{"compound": "ZnF2 (zinc fluoride)", "space_group": "Pbcn, #60", "system": "holes in the valence band", "method": "HSE06+SOC", "Seebeck coefficient α for a doping density of 1e+18/cm³ at 900 K [μV K⁻¹]": 939, "Seebeck coefficient α for a doping density of 1e+19/cm³ at 900 K [μV K⁻¹]": 740, "Seebeck coefficient α for a doping density of 1e+20/cm³ at 900 K [μV K⁻¹]": 542, "Seebeck coefficient α for a doping density of 1e+21/cm³ at 900 K [μV K⁻¹]": 343}
{"compound": "NaCd2AlS4", "space_group": "I-42m, #121", "system": "lattice parameters set to NaMg2AlS4 values", "method": "r2SCAN", "lowest optical phonon frequency at Γ (imaginary shown as negative) [cm^-1]": 61.12, "average high-frequency dielectric constant": 4.591, "direction-averaged n(0)": 2.143, "ne − no": -0.033}
{"compound": "SrLaPt2Zn2", "space_group": "P-3m1, #164", "method": "r2SCAN", "density of states at the Fermi level [per eV per atom]": 0.72}
{"compound": "CsCl-type MnHg", "space_group": "Pm-3m", "method": "r2SCAN", "net spin moment [μ_B/atom]": 0.00}